ClNpO2 [P2_1/m] by r²SCAN+rVV10 → hole mass (along b) 20 m_e, hole mass (at 22° from [101]) 31 m_e, hole mass (at 22° from [10−1]) 47 m_e
Y2Zr2O5Se2 [I4/mmm] by r2SCAN meta-GGA → hole mass (in the ab plane) 0.48 m_e
C36H34O4 [P-1] by r²SCAN+rVV10 → hole mass (at 32° from [101]) 2.0 m_e, hole mass (at 15° from [10−1]) 14 m_e
C14H14O3S [P-1] by r²SCAN+rVV10 → hole mass (at 4° from a) 7.7 m_e
LuICl2 [C2/m] by r²SCAN+rVV10 → hole mass (at 2° from the normal to the ab plane) 3.4 m_e, hole mass (at 2° from a) 12 m_e, hole mass (along b) 18 m_e
cesium lithium fluoride (CsLiF2) [C2/c] by r2SCAN meta-GGA → hole mass (at 13° from c) 5.5 m_e, hole mass (at 13° from the normal to the bc plane) 8.4 m_e
cobalt indium zirconium sulfide (CoInZrS3) [Cmcm] by r2SCAN meta-GGA → hole mass (along c) 0.31 m_e, hole mass (along a) 1.2 m_e, hole mass (along b) 4.1 m_e
rubidium actinium plutonium sulfide (Rb3AcPu2S6) [C2/m] by r²SCAN+rVV10 → hole mass (at 2° from a) 4.9 m_e, hole mass (along b) 15 m_e